LaMg2Zn4 in I4/mmm was studied in SevenNet-l3i5 (machine-learned potential), where its unit cell volume equals 278.0 Å³, its number of atoms in the cell equals 14 and its volume per atom equals 19.86 Å³.